Calculated properties

## AlAu₆Pd (space group P4/mmm)
PBEsol+DMFT results
electronic heat capacity coefficient γ: 6.712 mJ/(mol K²)

## infinite-layer SrCuO2 (space group P4/mmm)
PBEsol+DMFT results
electronic heat capacity coefficient γ: 2.800 mJ/(mol K²)

## VSn2S4Se2 (space group C2/m), on the lattice of TaSn2S4Se2
PBEsol+DMFT results
electronic heat capacity coefficient γ: 39.798 mJ/(mol K²)

## AgMoHf₂ (space group P4/mmm)
PBEsol+DMFT results
electronic heat capacity coefficient γ: 7.744 mJ/(mol K²)

## Y2Fe3Si (space group P63/mmc)
PBEsol+DMFT results
electronic heat capacity coefficient γ: 121.68 mJ/(mol K²)

## RuMnP₄ (space group P2/m)
PBEsol+DMFT results
electronic heat capacity coefficient γ: 20.430 mJ/(mol K²)

## Ca2MoInN (space group P4/mmm)
PBEsol+DMFT results
electronic heat capacity coefficient γ: 51.95 mJ/(mol K²)

## CoTaSe₅ (space group Cmcm)
PBEsol+DMFT results
electronic heat capacity coefficient γ: 10.094 mJ/(mol K²)